DFT results

According to DFT-r2SCAN, MgTeO4 (P21/c) has a modulus of rigidity (G) of 96.5 GPa, a Young's modulus of elasticity of 238 GPa, a Poisson's ratio of 0.23, a density of 5.36 g/cm^3, a bulk modulus of elasticity of 146 GPa and a universal anisotropy of 1.2.

At the DFT-r2SCAN level, Y12Ni6Bi (Im-3) shows a modulus of rigidity (G) of 28.3 GPa, a Young's modulus of elasticity of 73.1 GPa, a Poisson's ratio of 0.29, a density of 5.79 g/cm^3, a bulk modulus of elasticity of 58.6 GPa and a universal anisotropy of 0.01.